Li5Cr2H12 in C2/m, no. 12 / r2SCAN / total magnetic moment per formula unit 0.00 μB
ScInO3 in R-3, no. 148 / HSE06 / total magnetic moment 0.00 μB/formula unit
PbCu2SiS4 in P3221, no. 154 / r2SCAN / net magnetic moment 0.00 μB/formula unit
ZnAu2O2 in I4/mmm, no. 139 / r2SCAN / total spin moment per formula unit 0.00 μB
Cu3Au-type ScPt3 / r²SCAN+D3 / magnetic moment per formula unit 0.00 μB
CsGeTe2 in P21/c, no. 14 / r²SCAN+rVV10 / total magnetic moment per formula unit 0.00 μB
VWRe2B4 in Pmm2 / r2SCAN / net magnetic moment 0.00 μB per formula unit
Bi2Co4O9 in Pbam, no. 55 / r²SCAN+U / net magnetic moment 0.00 μB/formula unit
LaAlCO in P4/nmm, no. 129 / r2SCAN / net magnetisation 0.00 μB per formula unit
Ca2CuFeO4 in P4/mmm / HSE06 (remark: another spin order may be lower) / net magnetic moment per f.u. 3.32 μB
Ba2La2NiAs4 in Fd-3m / r2SCAN / net magnetisation 0.00 μB per formula unit
berthierite (FeSb2S4) in Pnma / LDA / total spin moment 0.00 μB/formula unit